DFT results

Au2Bi | r2SCAN | volume change on forming from the elements -10.1 % | heat of formation 5.16 kJ/mol | energy above competing phases 5.1 kJ/mol | Young's modulus 64.0 GPa | bulk modulus 111 GPa | shear modulus 23 GPa
Bi-doped PdAl<sub>2</sub> (Bi on 7/14 Al sites) | r2SCAN (remark: it fails the test of stability) | volume change on forming from the elements -1.44 % | heat of formation -0.3522 eV/atom | energy above competing phases 0.2702 eV/atom
Cu6Sn5 with Pd on 2 of 12 Cu sites | r2SCAN | volume change on forming from the elements -6.15 % | heat of formation -0.1417 eV/atom | energy above competing phases 0.0010 eV/atom
Zn-doped CuSn (Zn on 2/10 Cu sites) | r2SCAN | volume change on forming from the elements -3.03 % | heat of formation -0.0353 eV/atom | energy above competing phases 0.020 eV/atom
Ga-doped AuAl<sub>2</sub> (Ga on 1/14 Al sites) | r2SCAN | volume change on forming from the elements 9.06 % | heat of formation -0.464 eV/atom | energy above competing phases 0.00099 eV/atom
stoichiometric Pt<sub>3</sub>Pb | r2SCAN | volume change on forming from the elements -11.0 % | heat of formation -45.6 kJ/mol | energy above competing phases 13.2 kJ/mol | Young's modulus 134 GPa | bulk modulus 192 GPa | shear modulus 49 GPa
stoichiometric Ni<sub>3</sub>Ga | r2SCAN | volume change on forming from the elements -12.6 % | heat of formation -107.2 kJ/mol | energy above competing phases -14.8 kJ/mol | Young's modulus 237 GPa | bulk modulus 203 GPa | shear modulus 91 GPa
AuAl2 with Ag on 3 of 7 Au sites | r2SCAN | volume change on forming from the elements 11.0 % | heat of formation -0.274 eV/atom | energy above competing phases 0.0092 eV/atom
Sb-doped Ni<sub>5</sub>Al<sub>3</sub> (Sb on 4/9 Al sites) | r2SCAN (remark: it fails the test of stability) | volume change on forming from the elements -17.0 % | heat of formation -0.290 eV/atom | energy above competing phases 0.12 eV/atom
Au-doped NiSn (Au on 4/10 Ni sites) | r2SCAN | volume change on forming from the elements -6.83 % | heat of formation -0.252 eV/atom | energy above competing phases -0.011 eV/atom
Cu<sub>9</sub>Al<sub>4</sub> with 14 of 36 Cu atoms replaced by Pt and 2 of 16 Al atoms by In | r2SCAN (remark: it fails the test of stability) | volume change on forming from the elements -3.62 % | heat of formation -0.5175 eV/atom | energy above competing phases 0.0914 eV/atom
Cu<sub>6</sub>Sn<sub>5</sub> with 4 of 12 Cu atoms replaced by Ni and 1 of 10 Sn atoms by Al | r2SCAN | volume change on forming from the elements -7.55 % | heat of formation -0.152 eV/atom | energy above competing phases 0.011 eV/atom